Computed values

## Zr2RuPdSb2 (space group I-42d)
r²SCAN shifted to the HSE06 gap results
refractive index at 589 nm (E ⊥ c): 5.43
n<sub>c</sub>(589 nm): 5.59

## K2CeAcTe4 (space group P2/m)
r²SCAN+rVV10 shifted to the HSE06 gap results
RI (λ = 589 nm, ⊥ ab plane): 2.28
n (E ∥ b, λ = 589 nm): 2.43
real part of the refractive index for E ∥ a at 589 nm: 2.43

## MnNpTiO6 (space group P-31c)
r²SCAN+U shifted to the HSE06 gap results
refractive index at 589 nm (E ⊥ c): 2.66
n<sub>c</sub>(589 nm): 2.30

## orthorhombic Al1 B1 O4 Sr1 (space group Pccn)
r²SCAN shifted to the HSE06 gap results
real part of the refractive index for E ∥ a at 589 nm: 1.60
n (E ∥ b, λ = 589 nm): 1.57
n<sub>c</sub>(589 nm): 1.61

## triclinic Fe1 Li4 O12 Sb1 W2 (space group P1)
r²SCAN+U shifted to the HSE06 gap results
principal refractive index at 589 nm (axis inclined 40° to c): 2.27
principal refractive index at 589 nm (30° from a): 2.28
refractive index at 589 nm in a direction 29° from the b axis: 2.32

## orthorhombic O7 Sn1 Ti1 Y2 (space group Imma)
r²SCAN shifted to the HSE06 gap results
real part of the refractive index for E ∥ a at 589 nm: 2.07
n (E ∥ b, λ = 589 nm): 2.11
n<sub>c</sub>(589 nm): 2.07

## monoclinic Cl6 Mg1 Tl1 V1 (space group C2/c)
r²SCAN+U+rVV10 shifted to the HSE06 gap results
principal refractive index at 589 nm (24° from a): 1.85
n (E ∥ b, λ = 589 nm): 1.87
principal refractive index at 589 nm (axis inclined 25° to c): 1.90

## orthorhombic Y(CO<sub>3</sub>)(OH)
r²SCAN shifted to the HSE06 gap results
real part of the refractive index for E ∥ a at 589 nm: 1.77
n (E ∥ b, λ = 589 nm): 1.71
n<sub>c</sub>(589 nm): 1.76